Calculations on Y2C3 (No. 220) with DFT-r2SCAN yield a unit-cell volume of 560.2 Å³ and a number of atoms in the cell of 40.